ZnNi3GaRuO8 (space group R3m)
functional: r²SCAN+U
maximum magnetic moment on an individual atom: 1.62 Bohr magnetons
spontaneous magnetization: 0.24 T
magnetic energy difference ΔE = E$_{other}$ − E$_{FM}$ (lowest-energy other order): -95.7 meV per magnetic atom

ScIn (space group Pm-3m)
functional: PBE
magnetization M: 0.00 μB per atom

I$_{2}$V (space group Fd-3m)
functional: r²SCAN+U+rVV10
volume: 32.5 Å^3/atom

Sc4Fe5Co3 (space group P2)
functional: PBE
maximum magnetic moment on an individual atom: 2.14 Bohr magnetons
spontaneous magnetization: 0.82 T
absolute spin polarisation at the Fermi level: 28 %
magnetic energy difference ΔE = E$_{other}$ − E$_{FM}$ (lowest-energy other order): 115 meV per magnetic atom

KPt$_{2}$Sb$_{2}$Th (space group P-3m1)
functional: r2SCAN
magnetization M: 0.00 μB per atom

CoGe$_{2}$Ni (space group P4/mmm)
functional: r2SCAN
magnetization M: 0.23 μB per atom

IrKO$_{8}$P$_{2}$ (space group C2/m)
functional: r2SCAN
mass density: 4.22 g cm⁻³
E$_{compound}$ − E$_{competing}$ phases: 8 meV atom⁻¹
E$_{coh}$: 5.01 eV atom⁻¹

Be$_{2}$F$_{8}$K$_{3}$Na (space group P-3m1)
functional: r²SCAN+rVV10
magnetization M: 0.00 μB per atom